Computed values

Ca2Pt4ZnSn3 in P-4m2; r²SCAN; plasma energy 4.59 eV; root-mean-square Fermi velocity 5.75 ×10⁵ m/s; ρλ 14.2 ×10⁻¹⁶ Ω m²; minimum plasma frequency 3.15 eV; largest principal value of ω_p 5.16 eV; resistivity scaling figure of merit ρλ for the best axis 11.1 ×10⁻¹⁶ Ω m²
MoCoAs in No. 62; r²SCAN; plasma energy 1.88 eV; root-mean-square Fermi velocity 2.67 ×10⁵ m/s; ρλ 38.9 ×10⁻¹⁶ Ω m²; minimum plasma frequency 1.85 eV; largest principal value of ω_p 1.92 eV; resistivity scaling figure of merit ρλ for the best axis 36.6 ×10⁻¹⁶ Ω m²